DFT results

a Co(10-10) contact to ZrS2 monolayer was studied in r2SCAN+rVV10, where its rigid work of separation equals 1.689 J m⁻², its interfacial separation d_int equals 1.618 Å, its WF of the contact equals 4.799 eV and its vacuum-level shift ΔE_vac upon sheet adsorption equals 0.349 eV. monolayer WS2 on Zn(0001) was studied in r2SCAN+rVV10, where its rigid work of separation equals 0.405 J m⁻², its interfacial separation d_int equals 3.241 Å, its WF of the contact equals 4.362 eV and its vacuum-level shift ΔE_vac upon sheet adsorption equals 0.107 eV. a W(111) contact to SnS2 monolayer was studied in r2SCAN+rVV10 (remark: the sheet didn't stay whole), where its rigid work of separation equals 7.55 J m⁻², its interfacial separation d_int equals 1.20 Å, its WF of the contact equals 4.24 eV and its vacuum-level shift ΔE_vac upon sheet adsorption equals 1.69 eV. a RhTe2 contact to phosphorene monolayer was studied in r2SCAN+rVV10, where its rigid work of separation equals 0.335 J m⁻², its interfacial separation d_int equals 3.41 Å, its WF of the contact equals 5.16 eV and its vacuum-level shift ΔE_vac upon sheet adsorption equals -0.103 eV. a Co(10-10) contact to WS2 monolayer was studied in r2SCAN+rVV10, where its rigid work of separation equals 1.11 J m⁻², its interfacial separation d_int equals 2.09 Å, its WF of the contact equals 4.84 eV and its vacuum-level shift ΔE_vac upon sheet adsorption equals -0.312 eV. a VSe2 contact to WS2 monolayer was studied in r2SCAN+rVV10, where its rigid work of separation equals 0.296 J m⁻², its interfacial separation d_int equals 3.41 Å, its WF of the contact equals 5.22 eV and its vacuum-level shift ΔE_vac upon sheet adsorption equals -0.0769 eV. Within r2SCAN+rVV10, a ZrSiSe contact to h-BN monolayer is found to have a rigid work of separation of 0.270 J m⁻², an interfacial separation d_int of 3.459 Å, a WF of the contact of 4.900 eV and a vacuum-level shift ΔE_vac upon sheet adsorption of -0.177 eV. Within r2SCAN+rVV10, monolayer α-In2Se3 (octahedral In down) on TiN(110) (remark: the sheet didn't stay whole) is found to have a rigid work of separation of 3.008 J m⁻², an interfacial separation d_int of 2.39 Å, a WF of the contact of 3.062 eV and a vacuum-level shift ΔE_vac upon sheet adsorption of 1.499 eV. monolayer α-In2Se3 (tetrahedral In down) on Ca2N was studied in r2SCAN+rVV10 (remark: the sheet didn't stay whole), where its rigid work of separation equals 3.10 J m⁻², its interfacial separation d_int equals 2.29 Å, its WF of the contact equals 3.63 eV and its vacuum-level shift ΔE_vac upon sheet adsorption equals 2.09 eV. Within r2SCAN+rVV10, a VN(100) contact to HfSe2 monolayer is found to have a rigid work of separation of 0.569 J m⁻², an interfacial separation d_int of 3.028 Å, a WF of the contact of 3.801 eV and a vacuum-level shift ΔE_vac upon sheet adsorption of 1.124 eV. a Ru(10-10) contact to TiS3 monolayer was studied in r2SCAN+rVV10 (remark: the sheet didn't stay whole), where its rigid work of separation equals 4.084 J m⁻², its interfacial separation d_int equals 1.736 Å, its WF of the contact equals 4.852 eV and its vacuum-level shift ΔE_vac upon sheet adsorption equals 0.029 eV. a Sn(100) contact to antimonene monolayer was studied in r2SCAN+rVV10, where its rigid work of separation equals 0.452 J m⁻², its interfacial separation d_int equals 3.09 Å, its WF of the contact equals 4.17 eV and its vacuum-level shift ΔE_vac upon sheet adsorption equals 0.0152 eV. a TiS2 contact to SnSe monolayer was studied in r2SCAN+rVV10, where its rigid work of separation equals 0.405 J m⁻², its interfacial separation d_int equals 3.06 Å, its WF of the contact equals 5.91 eV and its vacuum-level shift ΔE_vac upon sheet adsorption equals -1.04 eV. Within r2SCAN+rVV10, monolayer GaTe on Pb(111) is found to have a rigid work of separation of 0.329 J m⁻², an interfacial separation d_int of 3.51 Å, a WF of the contact of 3.85 eV and a vacuum-level shift ΔE_vac upon sheet adsorption of 0.0955 eV. a Ti(0001) contact to ZrSe2 monolayer was studied in r2SCAN+rVV10 (remark: the sheet didn't stay whole), where its rigid work of separation equals 2.91 J m⁻², its interfacial separation d_int equals 1.95 Å, its WF of the contact equals 4.68 eV and its vacuum-level shift ΔE_vac upon sheet adsorption equals 0.268 eV. Within r2SCAN+rVV10, monolayer GaS on Sb(01-12) is found to have a rigid work of separation of 0.288 J m⁻², an interfacial separation d_int of 3.374 Å, a WF of the contact of 4.279 eV and a vacuum-level shift ΔE_vac upon sheet adsorption of 0.018 eV.